Simulation summary

Within AK13, thortveitite-type In2Si2O7 ((010) biaxial strain, ε = -4.5%) is found to have an electron band mass of 0.48 mₑ.
(NH4)2S in Fm-3m was studied in r2SCAN+rVV10, where its electron band mass equals 0.41 mₑ.
YAuOS in Cmme was studied in OFR2, where its electron band mass equals 1.73 mₑ.
Li2AgNpO6 in C2/m was studied in r2SCAN meta-GGA, where its electron band mass equals 1.20 mₑ.
K2AcBiS4 in P2/m was studied in r2SCAN+rVV10, where its electron band mass equals 0.47 mₑ.
Within r2SCAN meta-GGA, CsRbI2O6 in Pm is found to have an electron band mass of 0.58 mₑ.
CsRb2AlAs2 in Ibam was studied in r2SCAN+rVV10, where its electron band mass equals 0.23 mₑ.
Li2InGaS4 in I-4 was studied in r2SCAN meta-GGA, where its electron band mass equals 0.37 mₑ.